crystal & space group & case & functional & remark & result \\
\hline
Ag$_{2}$O$_{3}$S & P2$_{1}$/c & - & r²SCAN & - & C$_{V}$,m at 50 K 45.0 J/(mol K); C$_{V}$,m at 100 K 73.2 J/(mol K); C$_{V}$,m at 200 K 100.2 J/(mol K); C$_{V}$,m at 298 K 115.8 J/(mol K); C$_{V}$,m at 600 K 136.8 J/(mol K); C$_{V}$,m at 1000 K 144.6 J/(mol K) \\
NbS & P$\bar{6}$m2 & - & r²SCAN & - & entropy at 298.15 K 48.58 J/(mol K) \\
SbV & Cmcm & - & r2SCAN, harmonic & - & ω$_{upper}$/ω$_{lower}$ of the lowest phonon gap (r2SCAN, 1 if none) 1.06; zero-point energy E$_{ZP}$ from r2SCAN phonons 31.3 meV per atom; vibrational entropy S$_{vib}$ at 298 K (r2SCAN) 66.0 J/(mol K) \\
CoTaB metallic glass (atomic ratio Co:Ta:B = 72:16:12) & - & - & r²SCAN & a learned potential made the glass & vibrational entropy (300 K) 3.45 k_B per atom; zero-point vibrational energy 41.9 meV per atom \\
Al$_{2}$As$_{5}$Ga$_{2}$In & I$\bar{4}$m2 & - & PET-OMAD-S (machine-learned potential) & - & minimum optical phonon frequency ω$_{min}$ at the Γ point (imaginary modes negative) 47.39 cm^-1; average linear CTE at 300 K 3.665 ppm/°C; mean Gruneisen parameter ⟨γ⟩ (300 K) 0.431; C$_{P}$(T = 300 K) 230.2 J/(mol K); entropy at 298.15 K 337.7 J/(mol K) \\
MgP$_{2}$ & Cmce & - & r²SCAN & - & C$_{V}$,m at 50 K 10.8 J/(mol K); C$_{V}$,m at 100 K 32.4 J/(mol K); C$_{V}$,m at 200 K 56.1 J/(mol K); C$_{V}$,m at 298 K 64.8 J/(mol K); C$_{V}$,m at 600 K 72.0 J/(mol K); C$_{V}$,m at 1000 K 73.8 J/(mol K) \\
Hf$_{2}$In$_{3}$Zr$_{3}$ & Immm & - & r²SCAN & - & E$_{hull}$ 5 meV per atom; cohesive energy E$_{c}$ 4.95 eV/atom; N(E$_{F}$) 0.70 per eV per atom; unenhanced Sommerfeld coefficient γ 13.28 mJ/(mol K²); ρ$_{calc}$ 9.17 g/cm^3; SOC-corrected formation energy -0.330 eV/atom \\
a-SbTeSe (atomic ratio Sb:Te:Se = 10:21:69) & - & - & r2SCAN+rVV10 & a learned potential made the glass & vibrational entropy (300 K) 5.60 k_B per atom; zero-point vibrational energy 21.4 meV per atom \\
InLa$_{5}$Se$_{4}$ & I4/m & - & r2SCAN+rVV10 & - & E$_{hull}$ 26 meV per atom; cohesive energy E$_{c}$ 5.39 eV/atom; N(E$_{F}$) 0.42 per eV per atom; unenhanced Sommerfeld coefficient γ 9.9 mJ/(mol K²); ρ$_{calc}$ 6.32 g/cm^3 \\
P$_{3}$SbTe$_{4}$Y$_{8}$ & R$\bar{3}$m & - & r2SCAN+rVV10 & - & E$_{hull}$ 29 meV per atom; cohesive energy E$_{c}$ 5.37 eV/atom; N(E$_{F}$) 0.35 per eV per atom; unenhanced Sommerfeld coefficient γ 13.0 mJ/(mol K²); ρ$_{calc}$ 5.60 g/cm^3; SOC-corrected formation energy -1.727 eV/atom \\
MgMnV(PO4)2F2 & P-1 & - & r2SCAN+U & - & C$_{V}$,m at 50 K 32 J/(mol K); C$_{V}$,m at 100 K 98 J/(mol K); C$_{V}$,m at 200 K 198 J/(mol K); C$_{V}$,m at 298 K 256 J/(mol K); C$_{V}$,m at 600 K 330 J/(mol K); C$_{V}$,m at 1000 K 356 J/(mol K) \\
Au$_{2}$Ca$_{6}$Ga & Fmmm & - & r²SCAN & - & E$_{hull}$ 54 meV per atom; cohesive energy E$_{c}$ 2.98 eV/atom; N(E$_{F}$) 0.53 per eV per atom; unenhanced Sommerfeld coefficient γ 11.25 mJ/(mol K²); ρ$_{calc}$ 4.36 g/cm^3; SOC-corrected formation energy -0.519 eV/atom \\
Rh$_{3}$Sb$_{2}$Sr$_{2}$ & C2/m & - & r²SCAN & - & E$_{hull}$ 118 meV per atom; cohesive energy E$_{c}$ 4.20 eV/atom; N(E$_{F}$) 0.54 per eV per atom; unenhanced Sommerfeld coefficient γ 8.96 mJ/(mol K²); ρ$_{calc}$ 7.33 g/cm^3; SOC-corrected formation energy -0.627 eV/atom \\
Ba$_{2}$PtSi & P2$_{1}$/m & - & r²SCAN & - & E$_{hull}$ 71 meV per atom; cohesive energy E$_{c}$ 4.37 eV/atom; N(E$_{F}$) 0.46 per eV per atom; unenhanced Sommerfeld coefficient γ 4.28 mJ/(mol K²); ρ$_{calc}$ 6.60 g/cm^3; SOC-corrected formation energy -0.748 eV/atom \\
anti-rutile NTi$_{2}$ & - & - & r2SCAN, harmonic, at constant volume & - & C$_{v}$ (r2SCAN, harmonic, T = 298 K) 57.6 J/(mol K) \\
CoGe$_{3}$Sc$_{3}$ & C2/m & - & r²SCAN & - & E$_{hull}$ 4 meV per atom; cohesive energy E$_{c}$ 4.87 eV/atom; N(E$_{F}$) 0.43 per eV per atom; unenhanced Sommerfeld coefficient γ 7.14 mJ/(mol K²); ρ$_{calc}$ 5.56 g/cm^3 \\
CsLi2BS3 & Pnma & - & r2SCAN+rVV10, harmonic & - & ω$_{upper}$/ω$_{lower}$ of the lowest phonon gap (r2SCAN, 1 if none) 1.38; zero-point energy E$_{ZP}$ from r2SCAN phonons 54.7 meV per atom; vibrational entropy S$_{vib}$ at 298 K (r2SCAN) 197.4 J/(mol K) \\
Na$_{5}$PaS$_{5}$ & C2/m & - & r²SCAN & - & vibrational entropy S$_{vib}$ at T = 50 K 32 J/(mol K); vibrational entropy S$_{vib}$ at T = 100 K 114 J/(mol K); vibrational entropy S$_{vib}$ at T = 200 K 257 J/(mol K); vibrational entropy S$_{vib}$ at T = 298 K 355 J/(mol K); vibrational entropy S$_{vib}$ at T = 600 K 540 J/(mol K); vibrational entropy S$_{vib}$ at T = 1000 K 679 J/(mol K) \\
SeTi & Pnma & - & r²SCAN & - & vibrational entropy S$_{vib}$ at T = 50 K 3.4 J/(mol K); vibrational entropy S$_{vib}$ at T = 100 K 16.0 J/(mol K); vibrational entropy S$_{vib}$ at T = 200 K 40.6 J/(mol K); vibrational entropy S$_{vib}$ at T = 298 K 58.4 J/(mol K); vibrational entropy S$_{vib}$ at T = 600 K 91.8 J/(mol K); vibrational entropy S$_{vib}$ at T = 1000 K 117.0 J/(mol K) \\
TmMn2Ge2 & I4/mmm & - & r²SCAN & - & E$_{hull}$ 0.0 meV per atom; N(E$_{F}$) 0.52 per eV per atom; unenhanced Sommerfeld coefficient γ 6.10 mJ/(mol K²); ρ$_{calc}$ 7.99 g/cm^3; net magnetisation without the 4f contribution 0.00 μB per formula unit \\
Hf$_{2}$RhZr & P4/mmm & under uniaxial strain of -1.6% in the [110] direction & PBEsol+DMFT & - & electronic specific heat coefficient 8.796 mJ/(mol K²) \\
NbZr$_{2}$ & P4/nmm & - & PBEsol+DMFT & - & electronic specific heat coefficient 11.661 mJ/(mol K²) \\
VRu2Rh8 & C2/m & - & r²SCAN & - & E$_{hull}$ 41 meV per atom; cohesive energy E$_{c}$ 5.65 eV/atom; N(E$_{F}$) 1.02 per eV per atom; unenhanced Sommerfeld coefficient γ 26.5 mJ/(mol K²); ρ$_{calc}$ 11.95 g/cm^3 \\
IrN$_{3}$Sr$_{3}$ & P6$_{3}$/m & - & r²SCAN & - & E$_{hull}$ 40 meV per atom; cohesive energy E$_{c}$ 4.50 eV/atom; N(E$_{F}$) 0.47 per eV per atom; unenhanced Sommerfeld coefficient γ 7.70 mJ/(mol K²); ρ$_{calc}$ 6.08 g/cm^3; SOC-corrected formation energy -0.666 eV/atom \\
Si$_{4}$Ti$_{3}$ & I4/mmm & at the lattice parameters of W$_{3}$Si$_{4}$ & PBEsol+DMFT & - & electronic specific heat coefficient 17.199 mJ/(mol K²) \\
AsLi$_{2}$Ni$_{3}$ & R$\bar{3}$m & - & PBEsol+DMFT & - & electronic specific heat coefficient 10.596 mJ/(mol K²) \\
AlFe$_{2}$Ti & P4/mmm & - & PBEsol+DMFT & - & electronic specific heat coefficient 18.540 mJ/(mol K²) \\
TaVSe3 & C2/m & - & r2SCAN+rVV10 & - & E$_{hull}$ 150 meV per atom; cohesive energy E$_{c}$ 5.15 eV/atom; N(E$_{F}$) 0.17 per eV per atom; unenhanced Sommerfeld coefficient γ 1.95 mJ/(mol K²); ρ$_{calc}$ 7.41 g/cm^3; SOC-corrected formation energy -0.869 eV/atom \\
Au$_{4}$Cr & I4/m & - & r²SCAN & - & vibrational entropy S$_{vib}$ at T = 50 K 40.5 J/(mol K); vibrational entropy S$_{vib}$ at T = 100 K 99.5 J/(mol K); vibrational entropy S$_{vib}$ at T = 200 K 177.0 J/(mol K); vibrational entropy S$_{vib}$ at T = 298 K 225.0 J/(mol K); vibrational entropy S$_{vib}$ at T = 600 K 311.0 J/(mol K); vibrational entropy S$_{vib}$ at T = 1000 K 374.5 J/(mol K) \\
LaIr2GeP & P4/nmm & - & r²SCAN & - & E$_{hull}$ 35 meV per atom; cohesive energy E$_{c}$ 6.07 eV/atom; N(E$_{F}$) 0.42 per eV per atom; unenhanced Sommerfeld coefficient γ 4.95 mJ/(mol K²); ρ$_{calc}$ 11.8 g/cm^3; SOC-corrected formation energy -0.967 eV/atom \\
Al$_{4}$As$_{2}$PSb & P$\bar{4}$m2 & - & PET-OMAD-S (machine-learned potential) & - & minimum optical phonon frequency ω$_{min}$ at the Γ point (imaginary modes negative) 63.90 cm^-1; average linear CTE at 300 K 4.358 ppm/°C; mean Gruneisen parameter ⟨γ⟩ (300 K) 0.552; C$_{P}$(T = 300 K) 176.56 J/(mol K); entropy at 298.15 K 222.96 J/(mol K) \\
Mn3Cu & Pm-3m & - & PBEsol+DMFT & - & electronic specific heat coefficient 49.16 mJ/(mol K²) \\